rhombohedral Ba2NCl in R-3m, no. 166 / PBEsol / theoretical smallest valence-to-conduction band gap at the same k-point: 0.896 eV